Sr₃Cr₂O₅ [Immm]
functional: r2SCAN
bulk modulus: 112 GPa

Ge(CO₃)₂ [Pa3̄]
functional: r2SCAN
bulk modulus: 106 GPa

rock-salt TiN [Fm-3m]
functional: r²SCAN+D3
bulk modulus: 306 GPa
measured: bulk modulus 277 GPa

HfPtZn₂ [F4̄3m]
functional: r2SCAN
bulk modulus: 157 GPa

wurtzite CuH
functional: PBEsol, Reuss's bound at 300 K, on the crystal relaxed again in that
bulk modulus: 111 GPa
measured: bulk modulus 72.5 GPa (298 K, DAC XRD compression)

NiAsO₃ [P1]
functional: r²SCAN+U
bulk modulus: 99 GPa

NbMnFeSn [F4̄3m]
functional: r2SCAN
bulk modulus: 135 GPa

HfZrBiP [P6₃mc]
functional: r2SCAN
bulk modulus: 116 GPa